Calculated properties

We ran r2SCAN meta-GGA on Ta₄CoP [P4/mcc] and found that its ρ (I ∥ a) at 300 K is 130 μΩ-cm and its c-axis resistivity at 300 K is 85 μΩ-cm.